{"formula": "MoTeSe", "sg": "Pnnm", "xc": "HSE06+D3", "formation energy per atom [eV per atom]": -0.54}
{"formula": "AlIn2Y2N5", "sg": "R-3m", "case": "biaxial ε∥ = +3%, (0001) plane", "xc": "PBE", "theoretical band gap [eV]": 1.11}
{"formula": "BiSbSe2Te", "case": "two-dimensional crystal, two monolayers in the same orientation, selenium above antimony", "xc": "PBE+D3(BJ)", "lattice parameter a [Å]": 4.146, "mean nearest-neighbour distance [Å]": 2.900, "vertical height h between the lowest and highest atoms [Å]": 17.26, "spacing d between monolayer centers in the bilayer [Å]": 10.02}
{"formula": "MoCsAsO6", "sg": "Pnma", "xc": "r2SCAN with independent particles and HSE06's gap, at 589 nm", "optical birefringence at λ = 589 nm (provided ħω is below the direct bandgap)": 0.118, "refractive index n at 589 nm (below the direct band gap)": 2.30}
{"formula": "Li6BeSi2", "sg": "R-3m", "xc": "PBE", "magnetic moment per atom [μB per atom]": 0.00}
{"formula": "ordered Zn0.5Cd0.5O", "sg": "P4/mmm", "xc": "PBE+D3(BJ)", "remark": "doubtful: it includes the strain energy of another functional's geometry", "ΔE_mix vs. Fm-3m CdO and Fm-3m ZnO [meV atom⁻¹]": 106.7}
{"formula": "La3Ca2K3S8", "sg": "R-3m", "xc": "r2SCAN", "theoretical density [g/cm3]": 3.29, "energy relative to the most stable decomposition products [meV atom⁻¹]": 46, "crystal binding energy relative to isolated atoms [eV per atom]": 4.85}
{"formula": "K2EuC2O6", "sg": "R-3m", "xc": "r2SCAN", "theoretical density [g/cm3]": 3.57, "energy relative to the most stable decomposition products [meV atom⁻¹]": 10, "crystal binding energy relative to isolated atoms [eV per atom]": 5.41}
{"formula": "TiCuAg2", "sg": "P3m1", "xc": "PBEsol", "theoretical density [g/cm3]": 8.834, "mean nearest-neighbour distance [Å]": 2.706, "lattice parameter a [Å]": 2.790, "cell parameter along the c axis [Å]": 9.120, "mean Ti-site bond distance (CN = 12) [Å]": 2.782}
{"formula": "ZrNaS2", "sg": "R-3m", "xc": "rev-vdW-DF2", "magnetic moment per atom [μB per atom]": 0.00}
{"formula": "RhCoFeGe", "sg": "F-43m", "xc": "r2SCAN", "maximum local magnetic moment [μ_B]": 3.27, "magnetisation μ0M [T]": 1.29, "modulus of the electron spin polarization P(EF) [%]": 44, "E(lowest non-FM order) − E(FM) [meV per magnetic atom]": 45}
{"formula": "wurtzite aluminum nitride", "expt.": "band gap 6.2 eV (wurtzite, 298 K)", "xc": "PBE0@PBE", "theoretical band gap [eV]": 6.17}
{"formula": "Cd3SSeTe", "sg": "P3m1", "xc": "PBE", "theoretical density [g/cm3]": 5.212, "mean nearest-neighbour distance [Å]": 2.656, "lattice parameter a [Å]": 4.418, "mean Cd-site bond distance (CN = 4) [Å]": 2.712}
{"formula": "BiNaRb2F6", "sg": "Fm-3m", "xc": "G0W0 with spin-orbit coupling", "theoretical band gap [eV]": 7.57}
{"formula": "KMnCl3", "sg": "P63/mmc", "expt.": "KMnCl3 (tetragonal perovskite): density 2.67 g/cm³ (flotation in toluene)", "xc": "r2SCAN+U+rVV10", "theoretical density [g/cm3]": 2.63, "energy relative to the most stable decomposition products [meV atom⁻¹]": 40}
{"formula": "ordered In0.5Ga0.5Se", "sg": "P63mc", "case": "two-dimensional crystal, 2L", "xc": "LDA", "cleavage energy [J/m²]": 0.22}